DFT results

Within the study of adsorption in HSE06+D4 (starting from r2SCAN+rVV10's structures), the (0 1 0) surface plane of AgAsSe$_3$F$_6$ (No. 12) is found to have an E$_{ads}$ of CO (HSE06+D4) of -0.28 eV.